Computed values

1. Hf2PbBaS6 (Pmn2_1): r2SCAN+rVV10 total magnetic moment 0.00 μB/formula unit